[r2SCAN+rVV10 and r2SCAN] ThSnI6 in P-31c: αe = 3.12, electron-polaron binding energy Eb = 55 meV, electron polaron mass = 1.6 m0, Fröhlich electron-phonon coupling parameter for holes = 2.28, hole polaron binding energy = 39 meV, polaron effective mass mp* (holes) = 0.65 m0
[r2SCAN+rVV10 and r2SCAN] GaSr3P3 in Cmce: αe = 1.04, electron-polaron binding energy Eb = 34 meV, electron polaron mass = 0.63 m0, Fröhlich electron-phonon coupling parameter for holes = 1.21, hole polaron binding energy = 40 meV, polaron effective mass mp* (holes) = 0.78 m0
[r2SCAN+rVV10 and r2SCAN] Dy2KCl7 in P21/c: αe = 6.49, averaged LO-phonon energy ELO = 23 meV
[DFT-r2SCAN] Sr2NdBiO6 in P21/c: αe = 2.26, electron-polaron binding energy Eb = 123 meV, electron polaron mass = 0.85 m0, averaged LO-phonon energy ELO = 53 meV
[r2SCAN+rVV10 and r2SCAN] AlCuP2S6 in R3: αe = 0.558, electron-polaron binding energy Eb = 22 meV, electron polaron mass = 0.38 m0, averaged LO-phonon energy ELO = 39 meV
[r2SCAN+rVV10 and r2SCAN] PuBr3-type DyCl3: αe = 3.45, electron-polaron binding energy Eb = 105 meV, electron polaron mass = 2.4 m0, Fröhlich electron-phonon coupling parameter for holes = 3.94, hole polaron binding energy = 124 meV, averaged LO-phonon energy ELO = 29 meV
[DFT-r2SCAN] IrGaS in Pmn21: αe = 0.332, electron-polaron binding energy Eb = 7.9 meV, electron polaron mass = 0.63 m0, Fröhlich electron-phonon coupling parameter for holes = 0.264, hole polaron binding energy = 6.3 meV, polaron effective mass mp* (holes) = 0.40 m0
[DFT-r2SCAN] Pd2BaS4 in P21/m: αe = 1.33, electron-polaron binding energy Eb = 20 meV, electron polaron mass = 1.2 m0, averaged LO-phonon energy ELO = 15 meV
[DFT-r2SCAN] CaZr4P6O24 in R-3: αe = 12.1, Fröhlich electron-phonon coupling parameter for holes = 7.20, averaged LO-phonon energy ELO = 76 meV
[r2SCAN+rVV10 and r2SCAN] K2Se3 in Cmc21: αe = 1.45, electron-polaron binding energy Eb = 28 meV, electron polaron mass = 0.70 m0, Fröhlich electron-phonon coupling parameter for holes = 2.28, hole polaron binding energy = 45 meV, polaron effective mass mp* (holes) = 2.5 m0
[DFT-r2SCAN] YK2F5 in Pnma: αe = 4.25, electron-polaron binding energy Eb = 200 meV, electron polaron mass = 1.6 m0, Fröhlich electron-phonon coupling parameter for holes = 20.4, averaged LO-phonon energy ELO = 44 meV
[DFT-r2SCAN] orthorhombic antiperovskite Ca3GeO in Pnma: αe = 0.369, electron-polaron binding energy Eb = 11 meV, Fröhlich electron-phonon coupling parameter for holes = 0.375, hole polaron binding energy = 11 meV
[r2SCAN+rVV10 and r2SCAN] C4H8Br2CdN8 in P21/c: αe = 2.85, electron-polaron binding energy Eb = 108 meV, electron polaron mass = 1.3 m0, averaged LO-phonon energy ELO = 36 meV
[r2SCAN+rVV10 and r2SCAN] CdS in P63mc: αe = 0.530, electron-polaron binding energy Eb = 20 meV, electron polaron mass = 0.17 m0, Fröhlich electron-phonon coupling parameter for holes = 1.29, hole polaron binding energy = 48 meV, polaron effective mass mp* (holes) = 1.4 m0
[DFT-r2SCAN] NdOBr in P4/nmm: αe = 2.86, electron-polaron binding energy Eb = 108 meV, electron polaron mass = 1.4 m0, Fröhlich electron-phonon coupling parameter for holes = 4.33, hole polaron binding energy = 169 meV
[DFT-r2SCAN] α-AlAsO4: αe = 1.83, electron-polaron binding energy Eb = 146 meV, electron polaron mass = 0.71 m0, averaged LO-phonon energy ELO = 78 meV
[DFT-r2SCAN] AuBi3O6 in P2/m: αe = 3.16, electron-polaron binding energy Eb = 116 meV, electron polaron mass = 2.4 m0, averaged LO-phonon energy ELO = 35 meV
[DFT-r2SCAN] Al2PbS4 in Cccm: αe = 3.61, electron-polaron binding energy Eb = 78 meV, averaged LO-phonon energy ELO = 20 meV
[r2SCAN+rVV10 and r2SCAN] GeB2F8 in C2: αe = 8.63, Fröhlich electron-phonon coupling parameter for holes = 15.3, averaged LO-phonon energy ELO = 47 meV
[DFT-r2SCAN] NaSr3TaO6 in R-3c: αe = 3.39, electron-polaron binding energy Eb = 232 meV, electron polaron mass = 2.5 m0, averaged LO-phonon energy ELO = 65 meV
[DFT-r2SCAN] monoclinic Sc2O3: αe = 3.70, electron-polaron binding energy Eb = 305 meV, Fröhlich electron-phonon coupling parameter for holes = 3.19, hole polaron binding energy = 261 meV
[DFT-r2SCAN] pyrite FeS2 in Pa-3: αe = 0.128, electron-polaron binding energy Eb = 6.8 meV, electron polaron mass = 0.45 m0, averaged LO-phonon energy ELO = 53 meV
[DFT-r2SCAN] RbHSO4 in P21/c: αe = 4.32, electron-polaron binding energy Eb = 163 meV, electron polaron mass = 1.5 m0, averaged LO-phonon energy ELO = 36 meV
[DFT-r2SCAN] CuLiO2 in C2/m: αe = 1.47, electron-polaron binding energy Eb = 92 meV, electron polaron mass = 1.2 m0, averaged LO-phonon energy ELO = 62 meV
[DFT-r2SCAN] ZnNa2S2 in Ibam: αe = 1.69, electron-polaron binding energy Eb = 55 meV, electron polaron mass = 0.37 m0, Fröhlich electron-phonon coupling parameter for holes = 3.95, hole polaron binding energy = 134 meV
[DFT-r2SCAN] CuErSrS3 in Cmcm: αe = 1.68, electron-polaron binding energy Eb = 53 meV, electron polaron mass = 0.85 m0, Fröhlich electron-phonon coupling parameter for holes = 2.00, hole polaron binding energy = 63 meV, polaron effective mass mp* (holes) = 1.2 m0
[DFT-r2SCAN] VScO4 in Cmcm: αe = 2.58, electron-polaron binding energy Eb = 206 meV, electron polaron mass = 2.1 m0, averaged LO-phonon energy ELO = 77 meV
[DFT-r2SCAN] Al2GeO4 in Ama2: αe = 2.72, electron-polaron binding energy Eb = 194 meV, electron polaron mass = 1.7 m0, Fröhlich electron-phonon coupling parameter for holes = 4.92, hole polaron binding energy = 364 meV, averaged LO-phonon energy ELO = 69 meV
[r2SCAN+rVV10 and r2SCAN] VCuO4 in Imma: αe = 5.70, Fröhlich electron-phonon coupling parameter for holes = 4.02, hole polaron binding energy = 140 meV, averaged LO-phonon energy ELO = 34 meV
[r2SCAN+rVV10 and r2SCAN] InCd2AgS4 in I-42m: αe = 0.428, electron-polaron binding energy Eb = 15 meV, electron polaron mass = 0.15 m0, Fröhlich electron-phonon coupling parameter for holes = 0.921, hole polaron binding energy = 33 meV, averaged LO-phonon energy ELO = 35 meV
[DFT-r2SCAN] Dy2S3 in Pnma: αe = 1.03, electron-polaron binding energy Eb = 38 meV, electron polaron mass = 0.54 m0, Fröhlich electron-phonon coupling parameter for holes = 1.28, hole polaron binding energy = 48 meV, polaron effective mass mp* (holes) = 0.81 m0
[r2SCAN+rVV10 and r2SCAN] AgBaP in P63/mmc: αe = 0.780, electron-polaron binding energy Eb = 20 meV, electron polaron mass = 0.54 m0, Fröhlich electron-phonon coupling parameter for holes = 0.521, hole polaron binding energy = 14 meV, polaron effective mass mp* (holes) = 0.22 m0